Crystal; Space group; System; Functional; Remark; Result
Co3HfSc2; P4/mmm; -; r²SCAN; -; "Sc 3d projected DOS at the Fermi level (states/eV per Sc atom) 0.29; Hf 5d projected DOS at the Fermi level (states/eV per Hf atom) 0.35; Co 3d projected DOS at the Fermi level (states/eV per Co atom) 0.15"
corundum (Al2O3); -; Zn_{Al}-Cu_{i} pair; r²SCAN; Zn_Al–Cu_i can rearrange into a lower defect; "binding energy for Zn_{Al}′ + Cu_{i}•• ⇌ (Zn_{Al}-Cu_{i})• (positive if bound) 1.23 eV; binding energy for Zn_{Al}′ + Cu_{i}• ⇌ (Zn_{Al}-Cu_{i})× (positive if bound) 0.80 eV"
UCuPb2Se5; Cmc2_1; -; r²SCAN+rVV10; -; "energy above the convex hull 22 meV per atom; cohesive energy (E_coh) 4.16 eV/atom; density 7.83 g/cc; formation energy per atom including spin-orbit coupling -0.807 eV/atom"
Sn3SrBa4O12; Im-3m; -; r²SCAN; -; formation energy per atom -2.34 eV/atom
(10-10) SnCuNd3S7 surface; P6_3; top layer S, then S and Nd, from the bulk band edges; r²SCAN; 4f levels left out; surface ionisation energy 5.67 eV
C12H12Br4N2O4; C2/c; -; r²SCAN+rVV10; -; "energy above the convex hull 307 meV per atom; cohesive energy (E_coh) 4.57 eV/atom; density 2.46 g/cc"
ZnPd4Sc5; P4/mmm; -; r²SCAN; metallic, and in good metals electrons carry most of the heat; "B/G ratio 3.13; P-wave velocity VP 4.89 km s⁻¹; transverse sound velocity 2.31 km s⁻¹; average sound speed v_avg 2.60 km s⁻¹; Debye temperature (ΘD) 296 K; minimal lattice thermal conductivity (k_min) 0.77 W/m-K"
SrLi4P2; R-3m; -; PET-OMat-S (machine-learned potential); -; volume per atom 17.8 Å³ per atom
PdTlRbI4; Pmmm; -; HSE; -; "calculated lowest direct bandgap 1.68 eV; calculated electronic band gap Eg with SOC included 1.53 eV"
Ag3GeF9; C2/c; -; r²SCAN; -; "B/G ratio 2.26; P-wave velocity VP 3.41 km s⁻¹; transverse sound velocity 1.80 km s⁻¹; average sound speed v_avg 2.01 km s⁻¹; Debye temperature (ΘD) 244 K; minimal lattice thermal conductivity (k_min) 0.65 W/m-K"
AgK2F3; P-3m1; -; TASK; -; electron effective mass 0.97 mₑ
MgCd3SeTe3; R3m; +3.6% shear strain between [11-20] and [0001]; r²SCAN+D4; -; "E_strained − E_unstrained 1.630 meV per atom; stress in shear 0.445 GPa"